Simulation summary

When NiPt (P-6m2) is calculated with r²SCAN, the conventional cell volume (Z = 1) is 26.68 Å³.

When Pt3ZnO6 (#65) is calculated with PET-OMat-S (machine-learned potential), the unit cell volume (20 atoms) is 231.6 Å³ and the volume per atom is 11.58 Å³.

When SrLaSn2 (P4/mmm) is calculated with r²SCAN, the volume of the conventional unit cell (4 atoms) is 125.1 Å³.

When HfNbN2 (P63/mmc) is calculated with r²SCAN, the unit-cell volume is 89.20 Å³ and the number of atoms in the cell is 8.

When Nb4O5 (#137) is calculated with r²SCAN, the unit cell volume (18 atoms) is 213.5 Å³ and the volume per atom is 11.86 Å³.

When Ta6Mo5Co (#71) is calculated with r²SCAN, the unit-cell volume (Z = 2) is 391.0 Å³.

We ran r²SCAN on V2IrRh5 (#139) and found that its unit cell volume is 216.0 Å³ and its number of formula units Z is 2.

We ran r²SCAN on LiAl(CN2)2 (#60) and found that its cell volume V (Z = 4) is 315.5 Å³ and its volume per atom is 9.860 Å³.

When CrPd4Au (#47) is calculated with HISS, the conventional cell volume is 93.82 Å³ and the number of atoms in the cell is 6.

When Cu3Al (#194) is calculated with r²SCAN, the unit cell volume is 96.51 Å³ and the number of atoms in the cell is 8.

We ran r²SCAN+rVV10 on Zn2ZrO4 (R-3m) and found that its unit cell volume (hexagonal axes, Z = 3) is 239.8 Å³ and its volume per atom is 11.42 Å³.

When Ti4AlBi (#12) is calculated with GGA-PBEsol, the unit-cell volume is 210.3 Å³ and the number of atoms in the cell is 12.

We ran rVV10 on HfSnS4 (#10) and found that its conventional cell volume is 140.1 Å³, its number of atoms in the cell is 6 and its volume per atom is 23.36 Å³.

When LuVB4 (P6/mmm) is calculated with r²SCAN, the unit cell volume is 55.38 Å³ and the number of atoms in the cell is 6.

When Sr2OsRhO6 (#148) is calculated with OFR2, the unit cell volume (hexagonal axes) is 366.6 Å³ and the number of formula units Z is 3.

When bulk Janus 3R-MoSSe is calculated with LDA, the conventional cell volume (hexagonal axes, Z = 3) is 163.7 Å³.

When V2Te (#139) is calculated with GGA-PBEsol, the volume of the unit cell (Z = 2) is 92.91 Å³.

When CoTiNi2Ge4 (#6) is calculated with GGA-PBE, the unit cell volume is 118.4 Å³, the number of atoms in the cell is 8 and the volume per atom is 14.80 Å³.

We ran HSEsol+SOC on Ti2TaNbRu4 (#123) and found that its cell volume V (8 atoms) is 116.9 Å³ and its volume per atom is 14.61 Å³.

We ran SevenNet-l3i5 (machine-learned potential) on NbRe3 (Cmmm) and found that its cell volume is 125.2 Å³ and its number of atoms in the cell is 8.

When Pt8Ag14F (#10) is calculated with r²SCAN, the unit cell volume (Z = 2) is 744.3 Å³.

We ran HSE on La3Au2 (#167) and found that its unit cell volume (hexagonal axes) is 910.8 Å³ and its number of atoms in the cell is 30.

When Cd2STe (#160) is calculated with GGA-PBE, the unit cell volume (hexagonal axes, 12 atoms) is 377.2 Å³.

When Be6SiCl4F12 (#217) is calculated with r²SCAN, the unit cell volume is 666.5 Å³ and the number of atoms in the cell is 46.

When Sc2Bi2Sb2Te9 (#8) is calculated with MACE-MPA-0+D3(BJ) (machine-learned potential), the unit cell volume (Z = 2) is 946.7 Å³.

We ran LDA on InSH (#6) and found that its volume of the unit cell is 122.6 Å³ and its number of formula units Z is 2.

We ran GGA-PBEsol on Co2Si (#194) and found that its cell volume V (6 atoms) is 61.65 Å³.

We ran r²SCAN+D4 on Ta2Mo2O11 (#166) and found that its cell volume (hexagonal axes, 45 atoms) is 694.8 Å³.

When NbMoAl10 (#149) is calculated with LDA+SOC, the unit cell volume is 183.6 Å³, the number of formula units Z is 1 and the volume per atom is 15.30 Å³.

When Mn (#225) is calculated with r²SCAN, the volume of the conventional unit cell (4 atoms) is 41.85 Å³ and the volume per atom is 10.46 Å³.

When NaLi2Sb (#225) is calculated with GGA-PBEsol, the conventional cell volume (16 atoms) is 310.9 Å³ and the volume per atom is 19.43 Å³.

We ran r²SCAN on Zr2ZnN (Cmcm) and found that its cell volume (16 atoms) is 249.7 Å³.